{"compound": "HfIrZr", "space_group": "Fmmm", "method": "r2SCAN", "unit-cell volume [Å³]": 482.2, "number of formula units Z": 8, "volume per atom [Å³]": 20.09}
{"compound": "layered hexagonal aluminium nitride", "method": "PBE", "volume of the conventional unit cell [Å³]": 39.98, "number of formula units Z": 2}
{"compound": "CuN₄Sc₂Sn", "space_group": "P6̄m2", "method": "PBEsol", "unit cell volume (8 atoms) [Å³]": 104.9}
{"compound": "Rb2Mn2Co2H13", "space_group": "Imm2", "method": "r2SCAN", "cell volume V (38 atoms) [Å³]": 348.8}
{"compound": "AgCdGaSeTe₂", "space_group": "Cc", "method": "r2SCAN", "volume of the conventional unit cell [Å³]": 723.1, "number of atoms in the cell": 24}
{"compound": "Pb₂SSe₃Zn₂", "space_group": "Pm", "method": "PBEsol", "conventional cell volume (8 atoms) [Å³]": 205.8}
{"compound": "Ga₄MgO₈Zn", "space_group": "F4̄3m", "method": "MACE-MPA-0 (machine-learned potential)", "conventional cell volume [Å³]": 603.6, "number of formula units Z": 4}
{"compound": "Ag₅InMg₇", "space_group": "Imm2", "method": "r2SCAN", "unit-cell volume [Å³]": 521.0, "number of formula units Z": 2}